formula & symmetry & functional & remark & result \\
\hline
tetragonal RaYCuFeO$_{5}$ & P4mm & r2SCAN+U & - & volume of the conventional unit cell (9 atoms) 119.8 Å³; volume per atom 13.31 Å³ \\
tetragonal PtRh$_{4}$Au$_{4}$ & I4/mmm & DFT (PBEsol) & - & conventional cell volume (Z = 2) 274.6 Å³; volume per atom 15.25 Å³ \\
monoclinic PSe$_{2}$ & P2$_{1}$ & r2SCAN+rVV10 & - & cell volume V (Z = 8) 604.3 Å³ \\
orthorhombic K$_{2}$Li$_{2}$HfTe$_{4}$ & C222 & rev-vdW-DF2 & - & conventional cell volume 610.7 Å³; number of formula units Z 2; volume per atom 33.93 Å³ \\
trigonal SiPCl & P3m1 & r2SCAN+D4 & - & cell volume (3 atoms) 68.04 Å³ \\
tetragonal bismuth oxyselenide & I4/mmm & DFT (PBEsol) & - & conventional cell volume 182.3 Å³; number of formula units Z 2 \\
NaAlSiS4 & I-4 & DFT (PBE) & - & unit-cell volume 327.2 Å³; number of formula units Z 2 \\
tetragonal HfNiAl$_{2}$ & P4/mmm & r2SCAN meta-GGA & - & unit cell volume 60.08 Å³; number of formula units Z 1 \\
Co4AsP3 & Pm & r2SCAN meta-GGA & - & cell volume V 94.40 Å³; number of formula units Z 1; volume per atom 11.80 Å³ \\
orthorhombic FePt$_{2}$ & Immm & EAM (force field) & doubtful: it relaxed to a cell whose proportions differ from the given one's by over 8% & unit cell volume 80.94 Å³; number of atoms in the cell 6 \\
hexagonal Sc$_{2}$TaZn$_{6}$ & P6/mmm & DFT (PBEsol) & - & unit cell volume (Z = 1) 142.7 Å³; volume per atom 15.86 Å³ \\
rhombohedral BaAuZnIn & R3m & r2SCAN meta-GGA & - & unit cell volume (hexagonal axes) 334.2 Å³; number of formula units Z 3; volume per atom 27.85 Å³ \\